## Hf5BN4 (space group I4/m)
HSE06 hybrid DFT results
unit cell volume: 240.5 Å³
number of atoms in the cell: 20

## Cu3Au-type Pt3In
vdW-DF-C09 results
unit cell volume (Z = 1): 64.47 Å³

## Ca2GeSe2S2 (space group Ama2)
r²SCAN+rVV10 results
unit cell volume (28 atoms): 675.1 Å³

## AuLi (space group P63/mmc)
SevenNet-l3i5 (machine-learned potential) results
unit cell volume (Z = 2): 78.07 Å³

## Tl2VBr4 (space group Pbam)
r²SCAN+U+rVV10 results
unit cell volume: 422.9 Å³
number of atoms in the cell: 14

## KLaHf2O6 (space group P4/mmm)
MACE-MPA-0 (machine-learned potential) results
unit cell volume: 140.2 Å³
number of formula units Z: 1
volume per atom: 14.02 Å³

## CuAg5Al9 (space group C2)
EAM (force field) results
remark: doubtful: it relaxed to a cell whose proportions differ from the given one's by over 8%
unit cell volume: 491.6 Å³
number of formula units Z: 2
volume per atom: 16.39 Å³

## ClI (space group P21/c)
rVV10 results
unit cell volume (8 atoms): 298.2 Å³